First-principles data

crystal; symmetry; functional; result
PNO; Cc; rVV10; "conventional cell volume (12 atoms) 150.9 Å³; volume per atom 12.57 Å³"
Sc4Ni3Pt; R-3m; DFT (r2SCAN); conventional cell volume (hexagonal axes, 24 atoms) 387.4 Å³